Calculations on tetragonal ZrH2 (P = 8 GPa) with PBEsol yield a ρ_0λ within the basal plane of 19.69 10⁻¹⁶ Ω m² and a c-axis resistivity scaling figure of merit (ρ_0λ) of 18.11 10⁻¹⁶ Ω m².

Calculations on VNbN2 (P-6m2, hexagonal) with r2SCAN yield a ρ_0λ within the basal plane of 23.49 10⁻¹⁶ Ω m² and a c-axis resistivity scaling figure of merit (ρ_0λ) of 19.13 10⁻¹⁶ Ω m².

With r2SCAN, we obtain for MoWCGe (P3m1, trigonal) a ρ_0λ within the basal plane of 21.08 10⁻¹⁶ Ω m² and a c-axis resistivity scaling figure of merit (ρ_0λ) of 10.78 10⁻¹⁶ Ω m².

With AM05, we obtain for WC-type MoP (P = 6 GPa) a ρ_0λ within the basal plane of 12.22 10⁻¹⁶ Ω m² and a c-axis resistivity scaling figure of merit (ρ_0λ) of 8.792 10⁻¹⁶ Ω m².